DFT results

monoclinic gallium(III) oxide, complex formed by substitutional Al on the Ga site and substitutional S on the O site by HSE06 hybrid DFT (remark: the host may rearrange around Al_Ga–S_O(+4)) → total magnetic moment in charge state +4 0 μB
ZrSiO4 (space group I41/amd), F on O's site next to N on O's site by HSE06 hybrid DFT (remark: F_O–N_O(+5) may not be converged; the host may rearrange around F_O–N_O(+5)) → total magnetic moment in charge state +5 1 μB
2H-tungsten diselenide, complex formed by substitutional O on the Se site and substitutional Re on the W site by HSE06 hybrid DFT → total magnetic moment in charge state +1 0 μB, total magnetic moment in charge state 0 1 μB, total magnetic moment in charge state -1 0 μB
monoclinic HfO2 (space group P21/c), Ca on Hf's site next to Sn on Hf's site by HSE06 hybrid DFT → total magnetic moment in charge state -2 0 μB
sapphire (aluminum oxide), complex formed by substitutional Zn on the Al site and the Cu interstitial by HSE06 hybrid DFT (remark: Zn_Al–Cu_i can rearrange into a lower defect) → total magnetic moment in charge state +1 1 μB, total magnetic moment in charge state 0 0 μB
diamond-cubic Ge (space group Fd-3m), B on Ge's site next to Sb on Ge's site by HSE06 hybrid DFT → total magnetic moment in charge state 0 0 μB
c-indium(III) oxide, native O interstitial by HSE06 hybrid DFT → total magnetic moment in charge state +2 0 μB, total magnetic moment in charge state +1 1 μB, total magnetic moment in charge state 0 0 μB, total magnetic moment in charge state -2 0 μB
m-zirconium dioxide, complex formed by substitutional Ca on the Zr site and substitutional Sc on the Zr site by HSE06 hybrid DFT → total magnetic moment in charge state -3 0 μB
hexagonal gallium nitride, complex formed by substitutional Al on the Ga site and substitutional Mn on the Ga site by HSE06 hybrid DFT → total magnetic moment in charge state +2 2 μB, total magnetic moment in charge state +1 3 μB, total magnetic moment in charge state 0 4 μB, total magnetic moment in charge state -1 5 μB